1. kesterite-type ZnAg2GeS4, temperature: 300: self-consistent phonons (a learned potential corrected by r2SCAN+rVV10, on DFT's structure as the potential relaxed it when warm) static ω_min in the supercell (SCPH, r2SCAN-corrected ML potential, T = 300 K) 22 cm-1, static frequency of the softest cell-doubling mode at 300 K (SCPH, r2SCAN-corrected potential) 30 cm-1, static ω(Γ) of the lowest optical branch at T = 300 K (SCPH, ML potential corrected to r2SCAN) 26 cm-1, static frequency of the softest zone-centre optic mode, when that mode is polar, from SCPH at 300 K using an r²SCAN-corrected interatomic potential 26 cm-1, lattice anharmonicity σ for thermal plus zero-point displacements at 300 K by SCPH with an r2SCAN-corrected machine-learning force field 0.28, SCPH atomic volume at 300 K using an r2SCAN-corrected potential 21.30 Å³ per atom